DFT results

Meep, on r2SCAN gives BiInO₄ in No. 65 a contrast for dense lines and spaces on the mask of 99.9 % and a best focus (BF) difference between two pitches on the photomask of 16.2 nm.

Meep, on r2SCAN gives Sc₃Ti₅N₈ in No. 166 a contrast for dense lines and spaces on the mask of 98.3 % and a best focus (BF) difference between two pitches on the photomask of 6.2 nm.

Meep, on r2SCAN predicts that B2 RhGa in No. 221 has a contrast for dense lines and spaces on the mask of 98.3 % and a best focus (BF) difference between two pitches on the photomask of 5.9 nm.

Meep, on r2SCAN predicts that TaWAs₂ in No. 187 has a contrast for dense lines and spaces on the mask of 94.2 % and a best focus (BF) difference between two pitches on the photomask of 4.8 nm.